Computed values

Q: What does r²SCAN give for the (01-18) surface of Li4Pm2TlAl (R-3m)?
A: The γ_surf is 0.9 J m⁻².

Q: What does r2SCAN+rVV10 give for a Bi3 O1 Tl5(1 0 2) slab (I4/mcm) (remark: perhaps lowered by a distortion)?
A: The γ_surf is 0.3 J m⁻².

Task: estimate the LDA result for the (001) surface of VPd (P4/nmm) (17.8 Å film) (remark: doubtful: it includes the strain energy of another functional's geometry).
Answer: γ_surf 2.2 J m⁻²

Task: estimate the r²SCAN result for a C2 N7 Nb1 Ta2 Zr6(01-12) slab (R3m).
Answer: γ_surf 2.2 J m⁻²

Task: estimate the r2SCAN+rVV10 result for the (001) surface of V2S (P4/nmm) (ending in S over V).
Answer: γ_surf 0.3 J m⁻²

Task: estimate the r²SCAN result for the (11-21) surface of Mg3Ta4O12F2 (P3).
Answer: γ_surf 1.2 J m⁻²

Q: What does LDA give for the (001) surface of FeP4 (C2221) (10.9 Å film) (remark: doubtful: it includes the strain energy of another functional's geometry)?
A: The γ_surf is 1.4 J m⁻².

Task: estimate the r²SCAN result for a Cu1 O2 Pd1(1 1 1) slab (Pmna).
Answer: γ_surf 1.2 J m⁻²

Q: What does r²SCAN give for a Fe1 Ni14 Ti1(1 0 0) slab (P4/mmm)?
A: The γ_surf is 2.5 J m⁻².

Q: What does r²SCAN give for a P2 Rb2 Si1(0 1 0) slab (Ibam)?
A: The γ_surf is 0.2 J m⁻².

Q: What does r²SCAN give for a Ba3 In2 Pd1(1 0 2) slab (Pnma)?
A: The γ_surf is 0.4 J m⁻².

Task: estimate the r²SCAN result for a Mo3 Si2 V3(11-20) slab (R32).
Answer: γ_surf 3.0 J m⁻²

Task: estimate the r2SCAN+rVV10 result for a Cu1 Sr1 Te3 Y1(0 0 1) slab (Cmcm).
Answer: γ_surf 0.6 J m⁻²

Task: estimate the r²SCAN result for an Al2 Ge1 Zr1(1 0 1) slab (I4/mmm).
Answer: γ_surf 1.3 J m⁻²

Q: What does r²SCAN give for an Al1 Gd1(1 0 0) slab (Pbcm) (Al termination above Gd)?
A: The γ_surf is 1.2 J m⁻².

Task: estimate the r2SCAN+rVV10 result for an Al1 Cd1 Cu1 Te3(0 1 0) slab (Cm) (Al1 Cd1 Cu1 Te3 termination above Al1 Cd1 Cu1 Te3).
Answer: γ_surf 0.4 J m⁻²

Task: estimate the r²SCAN result for a Co7 Fe3(2 0 1) slab (C2/m).
Answer: γ_surf 2.7 J m⁻²

Q: What does r2SCAN+rVV10 give for a zinc-blende gallium arsenide(1 1 0) slab (F-43m)?
A: The γ_surf is 0.9 J m⁻².
As measured, it has a surface energy of 0.76 J/m² ((110) face, fracture surface energy).

Q: What does r2SCAN+rVV10 give for a Cl1 P1 Sr2(0001) slab (R-3m) (remark: may be polar)?
A: The γ_surf is 0.9 J m⁻².

Q: What does SevenNet-0 (machine-learned potential) give for a Fe3 Mn2 Ni2 Pd3(1 1 0) slab (P4mm) (5.7 Å thick film) (remark: not the ground state)?
A: The γ_surf is 1.4 J m⁻².

Task: estimate the vdW-DF2 result for the (010) surface of RuCo2Ni2Al5 (Amm2) (8.0 Å film) (remark: doubtful: it includes the strain energy of another functional's geometry).
Answer: γ_surf 1.4 J m⁻²

Q: What does r²SCAN give for an Ag1 Au2 Ge2 P6 Si3(1 1 2) slab (I-42m) (remark: may be polar)?
A: The γ_surf is 1.0 J m⁻².

Task: estimate the r²SCAN result for an Au1 Ho2 Zn16(11-20) slab (R3m).
Answer: γ_surf 1.3 J m⁻²

Q: What does HSE06 give for the (11-20) surface of RbTlI2 (R3m) (12.3 Å film)?
A: The γ_surf is 0.1 J m⁻².

Task: estimate the r²SCAN result for a Fe3 Pd1(2 1 1) slab (Fm-3m).
Answer: γ_surf 2.2 J m⁻²

Task: estimate the r²SCAN result for a Ca3 Cd1 O4(1 0 1) slab (Imm2).
Answer: γ_surf 0.8 J m⁻²

Q: What does r2SCAN+rVV10 give for a chalcopyrite copper gallium diselenide(1 1 0) slab?
A: The γ_surf is 0.6 J m⁻².

Q: What does PBEsol give for an O1 Ti4(2 2 1) slab (Cmce)?
A: The γ_surf is 2.1 J m⁻².

Q: What does r2SCAN+D3(BJ)+SOC give for the (110) surface of Zr2Ta2Rh (I4/mmm) (7.0 Å film)?
A: The γ_surf is 2.5 J m⁻².

Task: estimate the r²SCAN result for a Sc3 Se1(1 0 0) slab (Cmcm) (Sc3 Se1 termination above Sc3 Se1).
Answer: γ_surf 1.2 J m⁻²

Task: estimate the r²SCAN result for a C2 Mo1 Zr1(10-14) slab (P63/mmc).
Answer: γ_surf 2.8 J m⁻²

Q: What does r²SCAN give for an Ag2 Sc1(0 0 1) slab (I4/mmm) (Ag termination above Sc)?
A: The γ_surf is 1.5 J m⁻².